r2SCAN run on CsEuW2O8 [C2/c] finished: energy above hull = 0.0 meV/atom, cohesive energy = 6.06 eV/atom, density = 7.66 g/cm³, formation energy with spin-orbit coupling = -2.599 eV/atom
r²SCAN+U run on InGaCr2O6 [R3] finished: energy above hull = 45 meV/atom, density = 6.14 g/cm³
r2SCAN run on Li4ZrF8 [Pnma] finished: energy above hull = 0.0 meV/atom, cohesive energy = 5.00 eV/atom, density = 3.51 g/cm³
r2SCAN run on K2PdBrF3 [Amm2] finished: energy above hull = 5 meV/atom, cohesive energy = 3.52 eV/atom, density = 3.79 g/cm³
r2SCAN run on Na2Cr3NbSe8 [P2/m] finished: energy above hull = 11 meV/atom, cohesive energy = 3.79 eV/atom, density = 4.69 g/cm³
r²SCAN+rVV10 run on Ag3VTe4 [P-43m] finished: energy above hull = 105 meV/atom, cohesive energy = 3.20 eV/atom, density = 5.83 g/cm³, formation energy with spin-orbit coupling = -0.140 eV/atom
r²SCAN+rVV10 run on Sr3YbI8 [Cm] finished: energy above hull = 39 meV/atom, cohesive energy = 3.50 eV/atom, density = 4.84 g/cm³, formation energy with spin-orbit coupling = -1.827 eV/atom
r2SCAN run on RbTlBeF4 [P2_1/m] finished: energy above hull = 24 meV/atom, cohesive energy = 4.40 eV/atom, density = 4.94 g/cm³, formation energy with spin-orbit coupling = -2.923 eV/atom
r2SCAN run on Rb2Mo2O7 (rubidium dimolybdate) [Ama2] finished: energy above hull = 6 meV/atom, cohesive energy = 5.21 eV/atom, density = 4.00 g/cm³
r²SCAN+rVV10 run on Ba2HfSe4 [I4/mmm] finished: energy above hull = 40 meV/atom, cohesive energy = 5.18 eV/atom, density = 5.93 g/cm³, formation energy with spin-orbit coupling = -2.041 eV/atom
r²SCAN+rVV10 run on Cs3CuCl5 [Ibam] finished: energy above hull = 24 meV/atom, cohesive energy = 3.29 eV/atom, density = 3.55 g/cm³
r²SCAN+rVV10 run on Ga2SeS2 [I4_1md] finished: energy above hull = 9 meV/atom, cohesive energy = 3.75 eV/atom, density = 3.86 g/cm³
r²SCAN+U run on RbSnMoF6 [Imma] finished: energy above hull = 74 meV/atom, density = 4.22 g/cm³, formation energy with spin-orbit coupling = -2.675 eV/atom
r²SCAN+rVV10 run on C21H15FO2 [P2_1] finished: energy above hull = 212 meV/atom, cohesive energy = 5.35 eV/atom, density = 1.43 g/cm³
r²SCAN+U run on Ba2FeScO5 [Cmc21] finished: energy above hull = 93 meV/atom, density = 5.38 g/cm³
r²SCAN+rVV10 run on Rb3LaAc2Se6 [C2/m] finished: energy above hull = 3 meV/atom, cohesive energy = 4.64 eV/atom, density = 5.21 g/cm³, formation energy with spin-orbit coupling = -2.087 eV/atom